monoclinic F8 Mn3 Tl2 in C2/m by r²SCAN+U => magnetic moment 15.00 μB per formula unit